According to MEAM (force field), PdNi6 (#166) (remark: without LO-TO splitting) has an ω_max(Γ) of 304 cm⁻¹.